{"compound": "SnGe", "space_group": "R-3m, rhombohedral", "method": "GGA-PBE", "unit cell volume (hexagonal axes) [Å³]": 364.5, "number of formula units Z": 6, "volume per atom [Å³]": 30.38}
{"compound": "ScAlN2", "space_group": "R-3m", "method": "optB88-vdW", "volume of the conventional unit cell (hexagonal axes) [Å³]": 119.1, "number of formula units Z": 3}
{"compound": "Rb2CaCl2I2", "space_group": "I4/mmm", "method": "LDA", "unit cell volume (14 atoms) [Å³]": 489.5, "volume per atom [Å³]": 34.97}
{"compound": "Ac2NiCoO6", "space_group": "P-3m1, trigonal", "method": "r2SCAN+U", "unit-cell volume (30 atoms) [Å³]": 362.1}
{"compound": "AlGaP2", "space_group": "P4/mmm, tetragonal", "method": "GGA-PBEsol", "unit cell volume [Å³]": 65.03, "number of atoms in the cell": 4}
{"compound": "TaAlCu4", "space_group": "F-43m, cubic", "method": "HSE", "volume of the unit cell [Å³]": 320.8, "number of atoms in the cell": 24, "volume per atom [Å³]": 13.37}
{"compound": "LiReO3", "space_group": "P2/c, monoclinic", "method": "r²SCAN", "unit cell volume [Å³]": 199.6, "number of atoms in the cell": 20}
{"compound": "CuPS", "space_group": "Pnma, orthorhombic", "method": "r²SCAN", "volume of the conventional unit cell [Å³]": 216.8, "number of formula units Z": 4, "volume per atom [Å³]": 18.07}
{"compound": "CsZnAuS2", "space_group": "Cmme", "method": "r2SCAN+rVV10", "unit cell volume (20 atoms) [Å³]": 512.2}
{"compound": "Mg4H2O5", "space_group": "P-3m1, trigonal", "method": "PBE+D3(BJ)", "volume of the conventional unit cell (Z = 1) [Å³]": 94.71}
{"compound": "Sm4CoAl", "space_group": "F-43m, cubic", "method": "r²SCAN", "unit cell volume (96 atoms) [Å³]": 2474, "volume per atom [Å³]": 25.77}
{"compound": "YbHgPb", "space_group": "P63/mmc", "method": "r²SCAN", "cell volume V (Z = 2) [Å³]": 161.2}
{"compound": "alpha-LiGaO2", "method": "GGA-PBE", "cell volume V (hexagonal axes, Z = 3) [Å³]": 110.0}
{"compound": "hexagonal MnPtGa", "space_group": "P63/mmc", "method": "r²SCAN", "unit-cell volume [Å³]": 90.48, "number of formula units Z": 2}
{"compound": "Cs2HgPdI6", "space_group": "I4/mmm, tetragonal", "method": "HSEsol", "unit cell volume [Å³]": 824.6, "number of atoms in the cell": 20}
{"compound": "SrRuCoAs2", "space_group": "I-4m2, tetragonal", "method": "HSE12+SOC", "unit cell volume (10 atoms) [Å³]": 186.7}